Crystal & Space group & Method & Result \\
\hline
KYO2 & R-3m & BLYP & unit cell volume (hexagonal axes) 202.8 Å³; number of atoms in the cell 12; volume per atom 16.90 Å³ \\
Ti2V2CN & I-4m2 & LDA & unit cell volume 138.2 Å³; number of atoms in the cell 12 \\